DFT results

trigonal IrLiCsF₆ (space group P312, trigonal) was studied in r2SCAN, where its hole effective density of states (Nv) at 300 K equals 1.3e+21 cm^-3, its spacing between the uppermost valence band and the next one of like spin equals 0.01 eV and its energy distance to the opposite-spin VBM equals 0.26 eV. Within HSE06+D3(BJ), monoclinic SbSe₁₁Cl₆ (space group Cm, monoclinic) (well-separated dopants) (remark: doubtful: it includes the strain energy of another functional's geometry) is found to have a pairwise interaction energy ΔE_int (positive = repulsive) of -2.014 eV. cubic Co₄ZrMg (space group F-43m, cubic) was studied in EAM (force field), where its volume equals 14.1 A^3/atom. Within r2SCAN, orthorhombic NiCoRu₆W₈ (space group Cmmm, orthorhombic) is found to have a density of electronic states g(E) within roughly 0.4 eV on either side of the Fermi level of 0.779 states/eV per atom and a mixing enthalpy with respect to I4/mmm W₄Ru₃Co and I4/mmm W₄Ru₃Ni of 0.769 meV/atom. Within r2SCAN, Co5MnS8 (space group F-43m) is found to have a B/G of 1.87, a speed of sound (longitudinal) of 6.26 km/s, a sound velocity vT (shear mode) of 3.50 km/s, an average sound speed v_avg of 3.89 km/s, a TD of 464 K and a κL,min of 1.2 W/(m K). Hole carriers in tetragonal Sn₂RbCl₅ (space group I4/mcm, tetragonal) was studied in r2SCAN + spin-orbit coupling, where its Seebeck coefficient at 900 K and a carrier concentration of 1e+18 cm⁻³ equals 761 uV/K, its Seebeck coefficient at 900 K and a carrier concentration of 1e+19 cm⁻³ equals 563 uV/K, its Seebeck coefficient at 900 K and a carrier concentration of 1e+20 cm⁻³ equals 364 uV/K and its Seebeck coefficient at 900 K and a carrier concentration of 1e+21 cm⁻³ equals 166 uV/K. Si2(CN2)N2 (space group Aea2) was studied in r2SCAN (remark: signs depend on the cell's orientation), where its ionic part of the EO coefficient r33 equals 0.33 pm/V, its ionic part of the EO coefficient r42 equals 0.74 pm/V, its ionic part of the EO coefficient r23 equals -0.03 pm/V, its ionic part of the EO coefficient r51 equals 0.04 pm/V and its ionic part of the EO coefficient r13 equals 0.16 pm/V. Within r2SCAN+rVV10, triclinic C₁₇H₁₇ClN₂O₃ (space group P-1, triclinic) is found to have a volume of 9.4 A^3/atom.